According to r²SCAN, SrCaGe2N4 (I-4, #82) has a volume of the conventional unit cell (16 atoms) of 220.0 Å³. At the LAK level, double perovskite Cs2AgSbCl6 (Fm-3m) shows a cell volume V of 1257 Å³, a number of formula units Z of 4 and a volume per atom of 31.42 Å³. At the r²SCAN level, In4C (P-1, #2) shows a unit-cell volume of 1950 Å³ and a number of atoms in the cell of 80. At the r²SCAN level, spinel ZnIn2O4 shows a unit cell volume of 711.2 Å³ and a number of atoms in the cell of 56. According to r²SCAN, Ga5AlAs6 (Cm) has a unit cell volume of 547.1 Å³ and a number of atoms in the cell of 24. At the rev-vdW-DF2 level, CdGePCl (P3m1, #156) shows a volume of the unit cell (8 atoms) of 177.0 Å³. According to r²SCAN, Hf3C (P6322) has a unit-cell volume (8 atoms) of 144.5 Å³. At the DFT-LDA level, Cd2Pb2SeTe3 (R3m, #160) shows a cell volume (hexagonal axes) of 878.0 Å³ and a number of atoms in the cell of 24. According to EAM (force field), hcp Au (P63/mmc) has a unit cell volume of 34.06 Å³ and a number of atoms in the cell of 2. According to r²SCAN, ZrSi (Fm-3m) has a volume of the conventional unit cell (8 atoms) of 157.7 Å³ and a volume per atom of 19.71 Å³. At the r²SCAN level, Zn2Ti3O8 (R-3m) shows a cell volume V (hexagonal axes, Z = 3) of 434.5 Å³ and a volume per atom of 11.14 Å³. According to MACE-MPA-0 (machine-learned potential), LaNi2Ge2 (I4/mmm, #139) has a cell volume V of 175.4 Å³ and a number of formula units Z of 2. At the r²SCAN level, Sc4Mn2Zn3C3 (C2/c, #15) shows a unit cell volume (Z = 4) of 702.7 Å³ and a volume per atom of 14.64 Å³. At the SCAN+rVV10 level, CuHfN2 (P3m1, #156) shows a unit cell volume (4 atoms) of 45.95 Å³. At the revTPSS level, gray As shows a unit cell volume (hexagonal axes, 6 atoms) of 128.6 Å³ and a volume per atom of 21.43 Å³. According to HSE, layered Cs3Sb2I9 has a volume of the conventional unit cell (Z = 1) of 675.1 Å³. According to rVV10, CdCl2-type CoCl2 has a unit cell volume (hexagonal axes) of 186.2 Å³ and a number of atoms in the cell of 9. At the GGA-PBEsol level, MnPtNiGa (F-43m, #216) shows a volume of the conventional unit cell (Z = 4) of 210.8 Å³. According to GGA-PBEsol, NiCu3 (Cmmm, #65) has a cell volume of 89.48 Å³, a number of atoms in the cell of 8 and a volume per atom of 11.19 Å³. At the PET-OMat-S (machine-learned potential) level, NiPdPt2Bi4 (P2/m) shows a volume of the conventional unit cell (8 atoms) of 180.7 Å³ and a volume per atom of 22.59 Å³. At the r2SCAN+rVV10 level, CaSb2F12 (C2, #5) shows a unit-cell volume (30 atoms) of 421.2 Å³ and a volume per atom of 14.04 Å³. According to r²SCAN, CsIrSe2 (P63/mmc, #194) has a volume of the unit cell (8 atoms) of 203.6 Å³. At the MACE-MPA-0 (machine-learned potential) level, Ti3Co2Ag (P4/mmm, #123) shows a volume of the conventional unit cell (Z = 1) of 87.61 Å³. At the GGA-PBE level, Cd2Hg2SeTe3 (Cm) shows a unit cell volume (16 atoms) of 560.1 Å³.